Simulation summary

Crystal, Space group, Method, Unit cell volume [Å³], Number of atoms in the cell
LaMg3N3, P-31m, r2SCAN meta-GGA, 205.2, 14